First-principles data

ScNb$_2$B$_6$ (P6/mmm, hexagonal); PBEsol+DMFT; Sommerfeld parameter γ 4.905 mJ/(mol K²)
amorphous Co–Zr–Fe–B (54 at.% Co, 20 at.% Zr, 19 at.% Fe and 7 at.% B); DFT (r2SCAN) (remark: a learned potential made the glass); lattice vibrational entropy at room temperature 3.63 k_B per atom; zero-point energy 37.6 meV atom⁻¹